wurtzite AlN (P6_3mc), Si–vacancy complex (Si(Al)–Vac(Al)) / PBE0 / (+2/+1) thermodynamic transition level above the valence band edge: 0.62 eV / (+1/0) thermodynamic transition level above the valence band edge: 1.72 eV / acceptor ionization energy (0/-1): 2.41 eV / (-1/-2) thermodynamic transition level above the valence band edge: 2.79 eV